SnAu$_5$ (space group No. 5) by mBEEF -> cell volume V (Z = 2) 213.3 Å³, volume per atom 17.77 Å³
Pb$_{11}$Sn$_2$Si (space group No. 160) by r2SCAN meta-GGA -> cell volume V (hexagonal axes) 1648 Å³, number of atoms in the cell 42, volume per atom 39.25 Å³